8H-CSi (P63mc, #186), P at the Si position (P_Si), site 2b at 1/3 2/3 0.38 by r²SCAN with HSE06 band edges (remark: further charges may be stable) -> trap level Et − Ev (0/+) 2.60 eV, trap depth Ec − Et (0/+) 0.05 eV; vs experiment: CSi (6H, P63mc): defect level below the conduction band 80 meV (for P, donor, shallowest level)
magnesium carbonate (10−14)/silver(111) interface by r²SCAN+rVV10 with HSE06 band edges -> electron Schottky barrier 2.73 eV
Ba2O6PaY (C2/m, #12) by r²SCAN shifted to the HSE06 gap -> refractive index at 589 nm for light polarized along b 1.95, n (λ = 589 nm, E nearly ⊥ bc) 1.95, refractive index (589 nm, 4° from c) 1.97
SbTe2Tl (R-3m, #166) by r²SCAN+rVV10 -> thallium electric field gradient (Vzz) -5.07 ×10²¹ V/m², Tl quadrupolar asymmetry parameter ηQ 0.00, antimony electric field gradient (Vzz) -0.89 ×10²¹ V/m², Sb quadrupolar asymmetry parameter ηQ 0.00, Sb quadrupolar coupling constant CQ (absolute value) 11.7 MHz, highest Sb NQR frequency 3.52 MHz